DFT results

Compound, Symmetry, Theory, Result
In4GaSb5, I-4, vdW-DF-C09, conventional cell volume 680.8 Å³; number of formula units Z 2; volume per atom 34.04 Å³
ordered Cs0.5K0.5ZnBi, P-3m1, PET-OMat-S (machine-learned potential), conventional cell volume 229.6 Å³; number of atoms in the cell 6
AlInSrTe4, P4/nbm, HSE, unit cell volume 497.1 Å³; number of atoms in the cell 14
BrCl4Cs2OTa, I4mm, SevenNet-l3i5 (machine-learned potential), volume of the unit cell (18 atoms) 611.7 Å³
CS5SrZr3, P-1, r²SCAN, unit-cell volume (Z = 2) 414.2 Å³
fluorite-type magnesium difluoride, -, r²SCAN, unit cell volume (12 atoms) 119.3 Å³; volume per atom 9.940 Å³
Al3Mo2Cu, P4/mmm, HSE, cell volume (Z = 1) 89.29 Å³
GaSnTa6, P-6m2, GGA-PBE, cell volume V 147.3 Å³; number of atoms in the cell 8
AlMg4Pd, I422, r²SCAN, unit cell volume (Z = 2) 234.5 Å³; volume per atom 19.54 Å³
In3Pd7Pt2, Fmmm, r²SCAN, cell volume V (Z = 4) 770.9 Å³
Ca5Au2O8, I4/mmm, MACE-MPA-0 (machine-learned potential), unit-cell volume 409.0 Å³; number of atoms in the cell 30
LiO4ScTi, I-4m2, r²SCAN, unit cell volume (Z = 2) 149.4 Å³
Cl3K2NSr2, R-3m, r²SCAN, "unit cell volume (hexagonal axes, 24 atoms) 625.4 Å³; volume per atom 26.06 Å³"
As4CoMn3, P2/m, r²SCAN, cell volume V (8 atoms) 132.3 Å³
AsFe4Ge, P-62m, r²SCAN, volume of the conventional unit cell (18 atoms) 285.5 Å³
Y3VAl12C12, P-3m1, r²SCAN, unit cell volume (Z = 1) 337.7 Å³; volume per atom 12.06 Å³